Simulation summary

DFT-PBE run on Er2Ni2In (P4/mbm) finished: unit cell volume (Z = 2) = 194.5 Å³
DFT (LDA) run on tetragonal CuSnO₂ (P4mm, #99) finished: conventional cell volume (Z = 1) = 59.40 Å³
DFT-r2SCAN run on orthorhombic Fe₄Rh₃Pt (Pmma, #51) finished: cell volume (Z = 2) = 217.3 Å³, volume per atom = 13.58 Å³
DFT (LDA) run on CrVO4-type ferric vanadate finished: volume of the unit cell (24 atoms) = 263.3 Å³